First-principles data

Within r²SCAN, rhombohedral BaIr2O6 [R3] is found to have a unit cell volume (hexagonal axes, Z = 9) of 1253 Å³.
Within MACE-MPA-0 (machine-learned potential), monoclinic Ga2InN2Sb [Cm] is found to have a unit cell volume (Z = 4) of 483.4 Å³.
monoclinic C6Hf2NbTa3 [Cm] was studied in MACE-MPA-0 (machine-learned potential), where its unit cell volume equals 279.1 Å³, its number of formula units Z equals 2 and its volume per atom equals 11.63 Å³.
hexagonal Be4GeTe5 [P63mc] was studied in r2SCAN+rVV10, where its unit cell volume equals 470.8 Å³ and its number of atoms in the cell equals 20.
tetragonal PtW8 [I4/mmm] was studied in GFN1-xTB (tight binding), where its unit cell volume equals 311.2 Å³ and its number of formula units Z equals 2.
rhombohedral C7PbSi6 [R3m] was studied in PBEsol, where its unit cell volume (hexagonal axes) equals 475.3 Å³ and its number of atoms in the cell equals 42.
tetragonal Hg2MgSe5Zn2 [I-4m2] was studied in HSEsol, where its unit cell volume equals 506.4 Å³ and its number of formula units Z equals 2.
Within r2SCAN+rVV10, monoclinic Sn4Ti7 [C2/m] is found to have a unit cell volume (44 atoms) of 832.5 Å³ and a volume per atom of 18.92 Å³.
orthorhombic O6PaPuRb [Imma] was studied in r²SCAN, where its unit cell volume equals 697.0 Å³, its number of formula units Z equals 4 and its volume per atom equals 19.36 Å³.
orthorhombic Nb2O7Rh [Pnma] was studied in r2SCAN+rVV10, where its unit cell volume equals 458.4 Å³ and its number of formula units Z equals 4.
Within r²SCAN, Mg3ZnO4 [I4/mmm] is found to have a unit cell volume (16 atoms) of 150.4 Å³.
Within PBEsol, Sc2Co4SnGe [P4/mmm] is found to have a unit cell volume of 107.9 Å³, a number of formula units Z of 1 and a volume per atom of 13.49 Å³.
Within PBEsol, orthorhombic Ba3O2S3Si [Cmm2] is found to have a unit cell volume of 451.7 Å³ and a number of atoms in the cell of 18.
tetragonal CaRuSe6Sr2 [I4/m] was studied in SevenNet-0 (machine-learned potential), where its unit cell volume (Z = 2) equals 528.6 Å³.
Within LDA, monoclinic FLaO3Se [P21/m] is found to have a unit cell volume (12 atoms) of 220.3 Å³.
Within WC, tetragonal AlBP2 [P-4m2] is found to have a unit cell volume (Z = 1) of 62.91 Å³.